{"formula": "Ba2NiO4", "sg": "I4/mmm", "xc": "DFT (r2SCAN)", "unit cell volume [Å³]": 203.7, "number of formula units Z": 2}
{"formula": "iron telluride", "sg": "Fm-3m", "xc": "rVV10", "remark": "not the ground state", "unit cell volume (Z = 4) [Å³]": 170.5, "volume per atom [Å³]": 21.31}
{"formula": "titanium dioxide(B)", "sg": "C2/m", "xc": "rigid-ion Morse (force field)", "remark": "doubtful: it relaxed to a cell whose proportions differ from the given one's by over 8%", "unit cell volume [Å³]": 294.0, "number of formula units Z": 8}
{"formula": "α-SnO", "sg": "P4/nmm", "xc": "HSE06+D3", "unit cell volume [Å³]": 65.72, "number of atoms in the cell": 4}
{"formula": "titanium", "sg": "Fddd", "xc": "r²SCAN+SOC", "unit cell volume [Å³]": 137.6, "number of atoms in the cell": 8}
{"formula": "CaAg4Bi", "sg": "F-43m", "xc": "hybrid DFT (HSE06)", "unit cell volume (24 atoms) [Å³]": 525.6}
{"formula": "Cs5SnP3", "sg": "P2_1/c", "xc": "r²SCAN+rVV10", "unit cell volume (36 atoms) [Å³]": 1322}
{"formula": "vanadium tetrabromide", "sg": "Cmc2_1", "xc": "r²SCAN+U+rVV10", "unit cell volume (20 atoms) [Å³]": 667.8}
{"formula": "wurtzite cadmium telluride", "sg": "P6_3mc", "xc": "DFT (r2SCAN)", "unit cell volume [Å³]": 141.1, "number of formula units Z": 2}
{"formula": "MgB2C3", "sg": "C2/c", "xc": "DFT (r2SCAN)", "unit cell volume (48 atoms) [Å³]": 454.6, "volume per atom [Å³]": 9.470}
{"formula": "K3AcBi2S6", "sg": "C2/m", "xc": "r²SCAN+rVV10", "unit cell volume (Z = 2) [Å³]": 673.9, "volume per atom [Å³]": 28.08}
{"formula": "KScS2", "sg": "R-3m", "xc": "DFT (r2SCAN)", "unit cell volume (hexagonal axes, Z = 3) [Å³]": 276.0}